Simulation summary

1. chalcopyrite cadmium germanium arsenide, C(As) center, in the growth that favours it most: r2SCAN+rVV10 with HSE06 band edges formation energy with the Fermi level at midgap 2.50 eV
2. Ba5Ta4O15 (P-3m1), K on Ba's site, site 1a at 0 0 0: r2SCAN with HSE06 band edges (remark: further charges may be stable) number of unpaired electrons in the 0 charge state 1, number of unpaired electrons in the -1 charge state 0.00
3. Ni₆₈Ti₁₂Ta₁₁N₉ glass: DFT-r2SCAN (remark: a learned potential made the glass) harmonic lattice specific heat C_V at 500 K 0.358 J/g·K, harmonic lattice specific heat C_V at 600 K 0.363 J/g·K
4. K2MgNp2Se6 (C2/m): DFT-HSE06 theoretical direct gap E_g^dir 2.60 eV
5. cubic ErPtBi (No. 216): rVV10+U cell volume per atom 25.8 Å3/atom
6. hexagonal tantalum diboride (No. 194): HISS lowest zone-centre optic mode frequency (negative when imaginary) 97.71 1/cm
7. trigonal Pb₂As₂Po₅ (No. 164): r2SCAN+rVV10 cell volume per atom 32.5 Å3/atom
8. tetragonal SrAu₂In₂ (No. 129): DFT-r2SCAN mass density 9.44 g cm⁻³, decomposition energy ΔE_d (compound minus competing phases) 25 meV atom⁻¹, E_coh 3.30 eV/atom, N(E_F) 0.43 per eV per atom